Calculated properties

According to GGA-PBEsol, orthorhombic KBeB3N4 (No. 51) (temperature: 300) has a lattice thermal conductivity along the most conductive direction at 300 K from the Boltzmann transport equation with PBEsol of 31.27 W m-1 K-1, an average lattice thermal conductivity of the isotopically pure crystal at 300 K (BTE, PBEsol) of 23.79 W m-1 K-1, a proportion of heat-carrying phonon scattering caused by 4-phonon interactions at 300 K (Peierls-Boltzmann equation, DFT-PBEsol) of 10 % and a MFP above which phonons contribute half of κ_L at 300 K from the Boltzmann transport equation with PBEsol of 20.2 nm.